Simulation summary

compound, space group, system, functional, result, experimental value
AgAuF7, Imma, -, PBE, largest atomic moment 0.23 μB; magnetisation 0.00 T; lead of parallel spins over the best other order -11 meV per magnetic atom, -
BaCoRuP₂, I-4m2, -, r2SCAN+rVV10, share of sunlight that a flat surface absorbs 54 %; plasmonic quality −ε1/ε2 at 633 nm 0.00; reflectance at 633 nm 45 %, -
La(BF₄)F₂, P2₁, -, r2SCAN+rVV10, volume 12.8 Å³/atom, -
Ba₃Er₄O₉, R3, -, r2SCAN, density 7.69 g/cm³; energy above competing phases -1 meV/atom, -
SrZn2, P6/mmm, -, r2SCAN, bulk modulus 39 GPa, -
Y₂Te₂Se, -, "2D form, parallel-stacked bilayer, Te on top of Te", PBE+D3(BJ), binding energy of the two layers 0.260 J/m², -
BaCoGaF₇, C2, -, r2SCAN, largest spin moment on one atom 2.760 μB, -
HfOCl, Pmmn, -, r2SCAN+rVV10, density 7.01 g/cm³; energy above competing phases 274 meV/atom; cohesive energy 6.22 eV/atom; states at Fermi level 0.33 per eV per atom, -
ordered HfNI₀.₅Cl₀.₅, Pmmn, -, r2SCAN+D4, density 6.96 g/cm³, -
cubic BAs, F-43m, at 4 GPa, PBE0, calculated band gap 2.53 eV, "BAs (zincblende, F-43m) at ambient pressure: band gap = 1.82 eV"
AlBN₂, P-4m2, (001) plane strained biaxially by +4.5%, PBEsol on HSE06 bands+SOC, "electron mobility at 300 K (mean over directions) 340.0 cm²/(V s); electron mobility at 300 K (in the strained plane, on average) 387.5 cm²/(V s); electron mobility at 300 K (normal to the strained plane) 245.2 cm²/(V s)", -
NbMo5, Cmmm, "wavelength: 633, thickness: 10", "r2SCAN, from the optical spectrum", plasma energy of the free electrons 7.55 eV, -
Cs₂AsBrCl₄, I4mm, -, DD-RSH-CAM with spin-orbit coupling, calculated excess of the least direct gap over the band gap by DD-RSH-CAM 0.17 eV, -
KCoO₂, I-42d, -, r2SCAN+U, largest atomic moment 2.73 μB; magnetisation 0.00 T; lead of parallel spins over the best other order -228 meV per magnetic atom, -
Na₄CrSeBr₃, P4/nmm, -, r2SCAN, net moment 0.00 μB/atom, -
Fe₂Cr₃O₁₂, Pbcn, -, r2SCAN+U, density 3.06 g/cm³; energy above competing phases -26 meV/atom, -